Computed values

Y4CuBi [P21/m, No. 11]
functional: r²SCAN
cell volume V: 341.0 Å³
number of formula units Z: 2